First-principles data

| formula | symmetry | case | theory | remark | result |
|---|---|---|---|---|---|
| amorphous Si36Sc27Y20Al17 oxide | - | - | DFT-HSE06 | a learned potential made the glass | calculated bandgap with tail states 5.596 eV |
| Pt2Bi3Sb | P21 | (100) surface | DFT-r2SCAN | - | specific surface energy 0.59 J/m^2 |
| HfNb3V8 | P3m1 | - | DFT-r2SCAN | - | plasma frequency 2.52 eV; square root of the mean-square Fermi velocity 1.70 ×10⁵ m/s; ρλ 14.4 ×10⁻¹⁶ Ω m²; ωp,min 2.45 eV; highest plasma frequency ωp in any direction 2.56 eV; ρ × λ (best axis) 13.6 ×10⁻¹⁶ Ω m² |
| Rb2NaMoF6 | Fm-3m | - | r2SCAN+U | - | main component Vzz of the EFG tensor at Rb 0.00 ×10²¹ V/m²; main component Vzz of the EFG tensor at Na 0.00 ×10²¹ V/m²; main component Vzz of the EFG tensor at Mo 0.00 ×10²¹ V/m²; main component Vzz of the EFG tensor at F 6.90 ×10²¹ V/m²; electric field gradient asymmetry η at the fluorine nucleus 0.00 |
| La₂Ti₂SiO₉ | C2/m, #12 | - | DFT-r2SCAN | - | D_calc 5.18 g/cc; signed distance to the hull of all other phases (positive above) -6 meV atom⁻¹; E_coh per atom 6.91 eV atom⁻¹ |
| AgPtF₅ | C2/c, #15 | - | r2SCAN shifted to the HSE06 gap | - | calculated onset–gap separation (E_onset − E_gap) 0.01 eV; absorption threshold for vertical transitions at α = 10 μm⁻¹ 1.46 eV; direct absorption coefficient at 589 nm 9.1 per μm; ideal PCE at 0.5 μm absorber thickness (direct transitions only) 33.1 % |
| BaTiV₂O₈ | P-3m1, #164 | holes | r2SCAN+SOC | - | Seebeck coefficient at 600 K and a carrier concentration of 1e+18 cm⁻³ 707 uV/K; Seebeck coefficient at 600 K and a carrier concentration of 1e+19 cm⁻³ 508 uV/K; Seebeck coefficient at 600 K and a carrier concentration of 1e+20 cm⁻³ 311 uV/K; Seebeck coefficient at 600 K and a carrier concentration of 1e+21 cm⁻³ 133 uV/K |
| Re₂Tc | R-3m, #166 | - | DFT-r2SCAN | - | net spin moment 0.00 μ_B/atom |